perturbation theory (r2SCAN) predicts that GeSiTe3 (P-3) (temperature: 600, bands: hse06, carriers: electrons, doping: 19) has a clamped-ion permittivity ε∞ used for AMSET transport calculations of 9.2.
perturbation theory (r2SCAN+U) gives PbCuAsO4 (P2/c) (temperature: 600, bands: hse06, carriers: electrons, doping: 19) a clamped-ion permittivity ε∞ used for AMSET transport calculations of 3.9.
perturbation theory (r2SCAN) predicts that NaAg3Ni2O6 (R-3c) (temperature: 600, bands: hse06, carriers: electrons, doping: 19) has a clamped-ion permittivity ε∞ used for AMSET transport calculations of 13.5.
perturbation theory (r2SCAN) predicts that ordered Mg0.5Hg0.25Zn0.25Sb (Pc) (temperature: 600, bands: hse06, carriers: electrons, doping: 19) has a clamped-ion permittivity ε∞ used for AMSET transport calculations of 18.5.